DFT results

amorphous Si41H38N21 at 2.170 g/cm³ by r2SCAN with HSE06's shift (remark: a learned potential made the glass; this method failed a lab check: refractive index) -> refractive index at 633 nm 2.383
monoclinic C16H10CoN12 (C2/m) by r2SCAN+rVV10 -> conduction-band density-of-states effective mass 17 m_0, effective density of states in the conduction band at 300 K 1.7e+21 cm⁻³, energy of the next same-spin conduction band above the lowest conduction band 0.99 eV, valence-band density-of-states effective mass 15 m_0, valence band effective density of states Nv at 300 K 1.4e+21 cm⁻³, separation of the two highest valence bands in the VBM spin channel 0.06 eV
monoclinic ordered SmSe0.25S0.75 (C2/m) by r2SCAN meta-GGA -> atomic volume 23.4 Å³ per atom
cubic nickel orthovanadate (Ni3V2O8) (P4332) by r2SCAN+U -> modulus of rigidity 69 GPa, E 177 GPa
orthorhombic BaAg10Ga2 (Fmmm) by r2SCAN meta-GGA -> average Bader volume of Ba 25.2 Å^3, average Bader volume of Ag 19.4 Å^3, average Bader volume of Ga 16.4 Å^3
tetragonal TiIn3 (I4/mmm) by r2SCAN meta-GGA -> K0 83 GPa
tetragonal Lu2MoO6 (I41/acd) by HSE06 hybrid DFT -> theoretical direct band gap 3.58 eV, theoretical band-gap energy (incl. SOC) 3.41 eV
GaSb0.111P0.889 (F-43m), random alloy by HSE06 hybrid DFT -> theoretical band-gap energy (incl. SOC) 1.93 eV, theoretical direct band gap 2.42 eV, theoretical bandgap bowing coefficient b 1.50 eV, Eg bowing b including spin-orbit effects 1.77 eV
trigonal Cu3FeGaRh3O9 (P3m1) by r2SCAN+U, by a search for non-collinear orders -> total magnetic moment allowing for noncollinear order 0.00 μB per formula unit
B8 magnesium telluride, point defect Li(Mg), defect formation energy minimized over growth conditions by r2SCAN+rVV10 with HSE06 band edges -> formation energy ΔEf with the Fermi level at the center of the bandgap 0.04 eV
AgAlSnS4 (I-4) by DFT (PBEsol) -> lowest optical phonon frequency at Γ (imaginary shown as negative) 58.06 cm^-1, average electronic part of the relative permittivity 6.829, directionally averaged lattice thermal conductivity κL at 300 K 2.763 W/(m·K), lattice thermal conductivity κ⊥ (normal to c) at 300 K 2.711 W/(m·K), c-axis phonon thermal conductivity κph at T = 300 K 2.867 W/(m·K), directionally averaged lattice thermal conductivity at 300 K without isotope scattering 2.786 W/(m·K)
orthorhombic erbium manganite (ErMnO3) (Pnma) by r2SCAN+U (remark: 4f levels left out) -> energy above hull (E_hull) 21 meV atom⁻¹, volumetric mass density 8.07 g/cc, total magnetization excluding 4f moments 4 μB per formula unit; vs experiment: ErMnO3 (hexagonal, P63cm): density 7.282 g/cm³ (X-ray diffraction)